At the DFT-PBEsol level, Ga3Te4 (space group C2/m) shows a formation energy of -0.19 eV/atom.
According to DFT (r2SCAN), TaOsP (space group F-43m) has a formation energy of -0.01 eV/atom.
According to DFT (r2SCAN), UGeS (space group P4/nmm) has a formation energy of -1.23 eV/atom.
At the hybrid DFT (HSE06) level, Zr2PdIn (space group P4/mmm) (remark: doubtful: it includes the strain energy of another functional's geometry) shows a formation energy of -0.53 eV/atom.
According to r2SCAN+U, YCrSbO6 (space group Cc) has a formation energy of -2.47 eV/atom.
According to r2SCAN+rVV10, Fr2AgAsS4 (space group P-1) has a formation energy of -0.77 eV/atom.
According to hybrid DFT (HSE06), Ni2Os2Y4SiGe7 (space group Cm) has a formation energy of -0.66 eV/atom.
According to MS1, Al2ZnLaGe (space group I4mm) (remark: doubtful: it includes the strain energy of another functional's geometry) has a formation energy of -0.49 eV/atom.
According to DFT (r2SCAN), Yb5Ag3 (space group I4/mcm) has a formation energy of -0.29 eV/atom.
At the DFT (r2SCAN) level, EuCr2B6 (space group Immm) shows a formation energy of -0.48 eV/atom.
According to r2SCAN+rVV10, Ce(H2PO2)3·H2O (space group P-1) has a formation energy of -1.51 eV/atom.
According to DFT (r2SCAN), ZrGe2O6 (space group P-31m) has a formation energy of -2.44 eV/atom.